Calculated properties

Within DFT-r2SCAN, DyPd2Si2 in I4/mmm, #139 is found to have a unit cell volume (Z = 2) of 169.0 Å³.
Within DFT-r2SCAN, CdScCrO4 in P-4m2, #115 is found to have a unit cell volume of 340.5 Å³ and a number of formula units Z of 4.
Within r2SCAN+rVV10, KBr in Pm-3m is found to have a unit cell volume of 60.78 Å³ and a number of atoms in the cell of 2.
Within SevenNet-l3i5 (machine-learned potential), hexagonal cesium magnesium chloride in P6_3/mmc, #194 is found to have a unit cell volume of 300.0 Å³ and a number of atoms in the cell of 10.
Within DFT-r2SCAN, BaCu in P6_3/mmc, #194 is found to have a unit cell volume of 286.9 Å³ and a number of formula units Z of 4.
Within PET-OMAD-S (machine-learned potential), Pb3HgSTe3 in R3m is found to have a unit cell volume (hexagonal axes) of 715.2 Å³ and a number of atoms in the cell of 24.
CrCo3Si4 in R3, #146 was studied in PET-OMat-S (machine-learned potential), where its unit cell volume (hexagonal axes, 24 atoms) equals 271.3 Å³.
Within DFT-r2SCAN, Ga3Al4P6Sb in R3m is found to have a unit cell volume (hexagonal axes) of 902.5 Å³, a number of formula units Z of 3 and a volume per atom of 21.49 Å³.
Within DFT-PBEsol, Sr3ZrTiO7 in I4mm, #107 is found to have a unit cell volume of 332.2 Å³, a number of atoms in the cell of 24 and a volume per atom of 13.84 Å³.
Within MS0, La2AsTe in P6_3/mmc, #194 is found to have a unit cell volume (8 atoms) of 255.3 Å³.
Within DFT-r2SCAN, Ta3NbPt12 in Fmm2, #42 is found to have a unit cell volume of 998.8 Å³ and a number of formula units Z of 4.
Within PET-MAD-S 1.6 (machine-learned potential), La3AlGa3 in Imm2 is found to have a unit cell volume of 369.5 Å³ and a number of formula units Z of 2.